According to r²SCAN, As₂LaRhRu [I4̄m2] has an energy above hull of 32 meV/atom, a cohesive energy of 5.22 eV/atom, a states at Fermi level of 0.42 per eV per atom, an unenhanced Sommerfeld coefficient of 4.95 mJ/(mol K²) and a density of 8.47 g/cm³. At the r²SCAN level, Al₆PdY [P4/mmm] shows an energy above hull of 50 meV/atom, a cohesive energy of 4.19 eV/atom, a states at Fermi level of 0.19 per eV per atom, an unenhanced Sommerfeld coefficient of 3.60 mJ/(mol K²) and a density of 3.96 g/cm³. At the r2SCAN+rVV10 level, Sc₆SnTe₅ [C2/m] shows an energy above hull of 52 meV/atom, a cohesive energy of 4.67 eV/atom, a states at Fermi level of 0.58 per eV per atom, an unenhanced Sommerfeld coefficient of 16.4 mJ/(mol K²), a density of 5.63 g/cm³ and a formation energy with spin-orbit coupling of -1.225 eV/atom. According to r2SCAN+rVV10, Pb₃S₈Sn₄ [C2/m] has an energy above hull of 76 meV/atom, a cohesive energy of 3.70 eV/atom, a states at Fermi level of 0.019 per eV per atom, an unenhanced Sommerfeld coefficient of 0.6 mJ/(mol K²), a density of 5.68 g/cm³ and a formation energy with spin-orbit coupling of -0.459 eV/atom. At the r²SCAN level, Ba₃MgSr₂ [Cmmm] shows an energy above hull of 43 meV/atom, a cohesive energy of 1.90 eV/atom, a states at Fermi level of 0.91 per eV per atom, an unenhanced Sommerfeld coefficient of 12.84 mJ/(mol K²) and a density of 3.09 g/cm³. According to r²SCAN, CaSi₂Zn₆ [P4/mmm] has an energy above hull of 91 meV/atom, a cohesive energy of 2.39 eV/atom, a states at Fermi level of 0.24 per eV per atom, an unenhanced Sommerfeld coefficient of 5.04 mJ/(mol K²) and a density of 5.55 g/cm³. According to r²SCAN, NbRuSn [P6̄2m] has an energy above hull of 101 meV/atom, a cohesive energy of 5.56 eV/atom, a states at Fermi level of 0.39 per eV per atom, an unenhanced Sommerfeld coefficient of 2.73 mJ/(mol K²), a density of 10.04 g/cm³ and a formation energy with spin-orbit coupling of -0.233 eV/atom. At the r2SCAN+U+rVV10 level, FeAuCl5 [P-1] shows an energy above hull of 84 meV/atom, a states at Fermi level of 0.04 per eV per atom, an unenhanced Sommerfeld coefficient of 0.70 mJ/(mol K²), a density of 3.90 g/cm³ and a formation energy with spin-orbit coupling of -0.666 eV/atom. According to r2SCAN+rVV10, Te₃TiZr [Cmc2₁] has an energy above hull of 90 meV/atom, a cohesive energy of 4.58 eV/atom, a states at Fermi level of 0.19 per eV per atom, an unenhanced Sommerfeld coefficient of 2.20 mJ/(mol K²), a density of 6.14 g/cm³ and a formation energy with spin-orbit coupling of -0.893 eV/atom. At the r2SCAN+rVV10 level, Rb₄Sc₃Se₈U [R3̄m] shows an energy above hull of 17 meV/atom, a cohesive energy of 4.51 eV/atom, a states at Fermi level of 0.07 per eV per atom, an unenhanced Sommerfeld coefficient of 2.7 mJ/(mol K²), a density of 4.93 g/cm³ and a formation energy with spin-orbit coupling of -1.783 eV/atom. According to r2SCAN+rVV10, InS₈Sn₃Tl₃ [R3̄m] has an energy above hull of 49 meV/atom, a cohesive energy of 3.50 eV/atom, a states at Fermi level of 0.52 per eV per atom, an unenhanced Sommerfeld coefficient of 18.3 mJ/(mol K²), a density of 5.92 g/cm³ and a formation energy with spin-orbit coupling of -0.494 eV/atom. At the r²SCAN level, ordered Sr₀.₂Ca₀.₈Mg [P4/mmm] shows an energy above hull of 28 meV/atom, a cohesive energy of 1.94 eV/atom, a states at Fermi level of 0.79 per eV per atom, an unenhanced Sommerfeld coefficient of 3.74 mJ/(mol K²) and a density of 1.89 g/cm³. According to r²SCAN, IrPdRhS₄ [Imma] has an energy above hull of 49 meV/atom, a cohesive energy of 4.56 eV/atom, a states at Fermi level of 0.59 per eV per atom, an unenhanced Sommerfeld coefficient of 9.80 mJ/(mol K²), a density of 7.20 g/cm³ and a formation energy with spin-orbit coupling of -0.494 eV/atom. According to r²SCAN, AuNbZr [P4/nmm] has an energy above hull of 26 meV/atom, a cohesive energy of 5.55 eV/atom, a states at Fermi level of 0.80 per eV per atom, an unenhanced Sommerfeld coefficient of 5.67 mJ/(mol K²), a density of 10.97 g/cm³ and a formation energy with spin-orbit coupling of -0.388 eV/atom. At the r2SCAN+rVV10 level, Sn₇Te₁₀ [R3̄m] shows an energy above hull of 2 meV/atom, a cohesive energy of 3.14 eV/atom, a states at Fermi level of 0.48 per eV per atom, an unenhanced Sommerfeld coefficient of 19.2 mJ/(mol K²), a density of 6.49 g/cm³ and a formation energy with spin-orbit coupling of -0.236 eV/atom. At the r2SCAN+rVV10 level, BiSn₄Te₅ [I4/m] shows an energy above hull of 52 meV/atom, a cohesive energy of 3.11 eV/atom, a states at Fermi level of 0.47 per eV per atom, an unenhanced Sommerfeld coefficient of 11.1 mJ/(mol K²), a density of 6.87 g/cm³ and a formation energy with spin-orbit coupling of -0.224 eV/atom. At the r2SCAN+rVV10 level, CoNb₄Te₄ [Pbam] shows an energy above hull of 0.0 meV/atom, a cohesive energy of 5.16 eV/atom, a states at Fermi level of 0.48 per eV per atom, an unenhanced Sommerfeld coefficient of 10.17 mJ/(mol K²), a density of 6.68 g/cm³ and a formation energy with spin-orbit coupling of -0.481 eV/atom. According to r²SCAN, In₃Sc₁₂Y [P4/mmm] has an energy above hull of 54 meV/atom, a cohesive energy of 3.96 eV/atom, a states at Fermi level of 0.75 per eV per atom, an unenhanced Sommerfeld coefficient of 28.5 mJ/(mol K²) and a density of 4.18 g/cm³. According to r²SCAN, CrFeMn [P3m1] has an energy above hull of 186 meV/atom, a cohesive energy of 3.61 eV/atom, a states at Fermi level of 0.66 per eV per atom, an unenhanced Sommerfeld coefficient of 4.68 mJ/(mol K²) and a density of 7.26 g/cm³. According to r²SCAN, Cu₂Mn₂Pd₇ [Imm2] has an energy above hull of 95 meV/atom, a cohesive energy of 4.11 eV/atom, a states at Fermi level of 0.31 per eV per atom, an unenhanced Sommerfeld coefficient of 8.1 mJ/(mol K²) and a density of 10.12 g/cm³. At the r2SCAN+rVV10 level, AgBaS₅ [C2/c] shows an energy above hull of 113 meV/atom, a cohesive energy of 3.65 eV/atom, a states at Fermi level of 0.15 per eV per atom, an unenhanced Sommerfeld coefficient of 2.45 mJ/(mol K²) and a density of 3.98 g/cm³. At the r²SCAN level, Sn4P3 [R-3m] shows an energy above hull of 35 meV/atom, a cohesive energy of 3.32 eV/atom, a states at Fermi level of 0.24 per eV per atom, an unenhanced Sommerfeld coefficient of 3.92 mJ/(mol K²), a density of 5.78 g/cm³ and a formation energy with spin-orbit coupling of -0.003 eV/atom. Measurements on Sn4P3 (R-3m) find a density of 5.87 g/cm³ (As3Sn4 type, X-ray diffraction). According to r2SCAN+rVV10, Li3Y2PaTe6 [C2/m] has an energy above hull of 29 meV/atom, a cohesive energy of 4.30 eV/atom, a states at Fermi level of 0.48 per eV per atom, an unenhanced Sommerfeld coefficient of 13.6 mJ/(mol K²), a density of 5.79 g/cm³ and a formation energy with spin-orbit coupling of -1.341 eV/atom. At the r²SCAN level, ordered Hf₀.₇₅Zr₀.₁₂₅Ti₀.₁₂₅ [Amm2] shows an energy above hull of 33 meV/atom, a cohesive energy of 6.04 eV/atom, a states at Fermi level of 0.68 per eV per atom, an unenhanced Sommerfeld coefficient of 1.59 mJ/(mol K²), a density of 11.47 g/cm³ and a formation energy with spin-orbit coupling of 0.022 eV/atom.